DFT results

Formula, Symmetry, Method, Remark, Result
hexagonal Sc2MnAlBi, P6_3/mmc, r²SCAN+rVV10, -, mass per unit volume 5.81 g/cc; formation energy with respect to competing phases 130 meV per atom; E_coh per atom 4.10 eV atom⁻¹; electronic density of states at the Fermi level N(E_F) 0.48 per eV per atom
hexagonal Y3GeN2, P6_3/mmc, r²SCAN+D4, -, mass per unit volume 5.81 g/cc; formation energy with respect to competing phases 105 meV per atom; electronic density of states at the Fermi level N(E_F) 0.17 per eV per atom
a-(SiO2)0.602(La2O3)0.157(ZrO2)0.193(B2O3)0.048, -, r²SCAN+rVV10, a learned potential made the glass, mass density ρ_m 4.039 g/cc; tensile modulus 73.0 GPa; average cation coordination number 5.11; avg. bond length 2.040 Å; formation energy relative to the pure elements -3.26 eV atom⁻¹
orthorhombic Rb2PdSe2, Immm, r2SCAN, -, mass per unit volume 4.876 g/cc; mean nearest-neighbor separation 2.906 Å; unit-cell edge length a 3.807 Å; b-axis length 7.666 Å; cell length c 10.16 Å; avg. NN distance at the Se site (2 neighbors) 2.506 Å
hexagonal Sr3PdSn3Bi2, P-62m, r²SCAN+rVV10, elastically unstable, mass per unit volume 7.10 g/cc
tetragonal Zr4Mo, I4/m, r2SCAN, -, mass per unit volume 7.11 g/cc; formation energy with respect to competing phases 37 meV per atom; E_coh per atom 5.68 eV atom⁻¹; electronic density of states at the Fermi level N(E_F) 1.20 per eV per atom
LiAcS2, P21/c, r²SCAN+rVV10, -, mass per unit volume 5.28 g/cc; formation energy with respect to competing phases -7 meV per atom; E_coh per atom 5.07 eV atom⁻¹
cubic Sc2Pt6B, Fm-3m, r2SCAN, -, mass per unit volume 15.42 g/cc; E_coh per atom 6.38 eV atom⁻¹; electronic density of states at the Fermi level N(E_F) 0.901 per eV per atom
rhombohedral SrMgSSe, R3m, r2SCAN, -, mass per unit volume 3.889 g/cc; mean nearest-neighbor separation 2.801 Å; unit-cell edge length a 4.065 Å; cell length c 19.96 Å; avg. NN distance at the Mg site (6 neighbors) 2.753 Å
orthorhombic V2Cr2C3, Cmcm, r2SCAN, -, mass per unit volume 6.12 g/cc; formation energy with respect to competing phases 94 meV per atom; E_coh per atom 5.85 eV atom⁻¹; electronic density of states at the Fermi level N(E_F) 0.51 per eV per atom
monoclinic Ba2TaVS6, C2/m, r2SCAN, -, mass per unit volume 5.02 g/cc
Ni7Au2, P-31m, r2SCAN, -, mass per unit volume 12.1 g/cc